formula; space group; method; bulk modulus B [GPa]
Ni₆AlGe; P4/mmm; r²SCAN; 209
MoMnAs; P-43m; PET-OMat-S (machine-learned potential); 174
4H-BaSrMn₂O₆; -; r²SCAN+U; 137
NaMn2P2; P-3m1; r²SCAN; 47